Simulation summary

Mg3RhGa2 (Immm), uniaxial strain ε = -1% along [100]
functional: DFT (r2SCAN)
lowest q = 0 optical phonon frequency ν_opt (minus sign if imaginary): 79.33 1/cm

RhPdPt2 (P4/mmm)
functional: DFT (r2SCAN)
logarithmic volume derivative of the magnetic moment: 3.88
bulk modulus (K): 230 GPa

Cu6SnWS8 (P-4m2)
functional: DFT (r2SCAN)
reflection dip wavelength λ_dip: 600 nm
reflectance at the dip: 35 %

SrAl2GeO6 (C2/c), O self-interstitial
functional: r2SCAN with HSE06 band edges
ZPL energy for hole capture by the -1 charge state: 3.07 eV
lattice reorganization energy λ (h⁺ capture, initial q = -1): 2.46 eV
average phonon energy for hole capture in charge state -1: 26 meV
Huang–Rhys factor (lower bound) for hole capture in the -1 charge state: 93.5
classical hole capture barrier from the configuration coordinate diagram (initial charge -1): 0.04 eV

LaAu3F12 (R-3c)
functional: DFT (r2SCAN)
maximum phonon frequency: 662 1/cm
maximum ωLO(Γ): 656 1/cm

MgCuO2 (Cmme), +3% uniaxial strain along [010], other dimensions held
functional: SevenNet-0 (machine-learned potential)
remark: without LO-TO splitting
highest-frequency Γ mode without LO–TO splitting: 467 1/cm

Rh3CuAl2 (P4/mmm)
functional: DFT (r2SCAN)
formation energy per atom: -0.8 eV per atom

alpha-quartz SiO2 (P3221), Al on Si's site next to N on O's site
functional: hybrid DFT (HSE06)
remark: the host may rearrange around Al_Si–N_O(+2)
binding energy Eb (Al(Si)⁺¹ + N(O)⁺¹ → (Al(Si)–N(O))⁺², positive = bound): 2.26 eV

C12H18 (P-1)
functional: r2SCAN+rVV10
electron density-of-states effective mass: 3.9 m0
conduction band effective density of states Nc at 300 K: 1.9e+20 per cm³
energy difference between the first and second conduction bands: 0.10 eV
effective hole mass: 1.9 m0
DOS effective mass m*_DOS (holes): 3.3 m0
NV (300 K): 1.5e+20 per cm³

Ba3InGaGe2 (Imm2)
functional: DFT (r2SCAN)
EFG Vzz (In): -4.72 ×10²¹ V/m²
EFG asymmetry parameter η at the In site: 0.52
absolute value of the nuclear quadrupole coupling constant of indium: 88.2 MHz
max. NQR freq. (In): 14.4 MHz
EFG Vzz (Ga): -1.23 ×10²¹ V/m²
EFG asymmetry parameter η at the Ga site: 0.33

Ba2Mg3F10 (C2/m), H interstitial defect, in the growth environment that most promotes this defect
functional: r2SCAN with HSE06 band edges
defect formation energy at the valence band maximum (q = +1): -3.57 eV
defect formation energy at the valence band maximum (q = -1): 8.84 eV

K3Er2TmO6 (C2/m)
functional: DFT (r2SCAN)
electron occupation of the 3p subshell per potassium atom: 6.0
normalized first moment of the occupied K 3p projected density of states about the VBM: -12.23 eV
electron occupation of the 5d subshell per erbium atom: 1.2
normalized first moment of the occupied Er 5d projected density of states about the VBM: -1.70 eV
electron occupation of the 5d subshell per thulium atom: 1.2
normalized first moment of the occupied Tm 5d projected density of states about the VBM: -1.69 eV

MnFe8Co3Pt4 (P4mm)
functional: DFT (r2SCAN)
remark: doubtful: it includes the strain energy of another functional's geometry
formation energy per atom: -0.2 eV per atom

amorphous Sn55Zn45 oxide
functional: r2SCAN+rVV10
remark: a learned potential made the glass; this method failed its lab check; its conductivities tend to be low
κAF at 100 K: 0.454 W/(m·K)
κAF at 150 K: 0.601 W/(m·K)
κAF at 200 K: 0.702 W/(m·K)
κAF at 250 K: 0.772 W/(m·K)
κAF at 400 K: 0.880 W/(m·K)
κAF at 500 K: 0.913 W/(m·K)

FeCoPt4 (P21/m)
functional: PET-OMat-S (machine-learned potential)
lowest q = 0 optical phonon frequency ν_opt (minus sign if imaginary): 58.82 1/cm

Mg2Pt4Si3 (Cmce)
functional: DFT (r2SCAN)
average Bader volume of Mg: 5.8 Å3
average Bader volume of Pt: 24.2 Å3
average Bader volume of Si: 10.7 Å3

Rb2MgI2Cl2 (I4/mmm)
functional: r2SCAN+rVV10
formation energy per atom: -1.9 eV per atom

RbNaTiO3 (C2/c), at 300 K
functional: DFT (r2SCAN)
100 × F_cubic/F_harmonic at classical thermal displacements: 17
percentage share of four-phonon interactions in the scattering of heat-conducting phonons: 17
coherence contribution to lattice thermal conductivity in percent: 7

RhPt7 (Fm-3m)
functional: DFT (r2SCAN)
Drude plasma energy ħΩ_p: 7.41 eV
root-mean-square Fermi velocity: 4.71 ×10⁵ m/s
bulk resistivity × electron mean free path: 4.84 ×10⁻¹⁶ Ω m²
spin polarisation of the current: 0.0 %

ScHf6N8 (Fm-3m)
functional: DFT (r2SCAN)
single-crystal elastic constant C11: 545 GPa
single-crystal elastic constant C12: 109 GPa
single-crystal elastic constant C44: 166 GPa

TaMnRhPt (Pmmm)
functional: DFT (r2SCAN)
logarithmic volume derivative of the magnetic moment: 1.12
bulk modulus (K): 225 GPa

CuCoO3 (R-3), temperature: 600 K
functional: r2SCAN+U
median free path of the heat carriers: 43 nm
median vg of heat-carrying phonons: 4.1 km/s
κ-weighted median phonon relaxation time: 8.6 ps

BaCu2(AsO4)2 (P21/c), at 300 K
functional: DFT (r2SCAN)
frequency at which the normalised accumulated lattice thermal conductivity reaches 50%: 46 1/cm
frequency at which the normalised accumulated lattice thermal conductivity reaches 90%: 203 1/cm

Al4C7 (R-3m), no spin
functional: r2SCAN+rVV10
mean atomic volume: 12 A^3/atom